Calculated properties

rhombohedral CaBaS2 (R-3m, rhombohedral) / DFT (PBEsol) / unit-cell volume (hexagonal axes): 321.6 Å³ / number of atoms in the cell: 12 / volume per atom: 26.80 Å³
MgHfN2 (I41/amd) / DFT (PBEsol) / unit-cell volume (Z = 4): 175.7 Å³
orthorhombic RuUB4 (Cmmm, orthorhombic) / DFT (PBEsol) / unit-cell volume (Z = 4): 236.1 Å³
Ti3CoRh2 (P4/mmm) / DFT (PBEsol) / unit-cell volume: 83.18 Å³ / number of atoms in the cell: 6
orthorhombic MoTa2CN2 (Ama2, orthorhombic) / SevenNet-l3i5 (machine-learned potential) / unit-cell volume: 276.4 Å³ / number of formula units Z: 4
tetragonal diplatinum silicide / DFT (PBE) / unit-cell volume (Z = 2): 94.79 Å³ / volume per atom: 15.80 Å³
orthorhombic MnVAs2 (Pmc21, orthorhombic) / DFT (r2SCAN) / unit-cell volume (Z = 2): 132.1 Å³
orthorhombic AlAgSSe (I212121, orthorhombic) / optB88-vdW / unit-cell volume (Z = 4): 370.3 Å³ / volume per atom: 23.14 Å³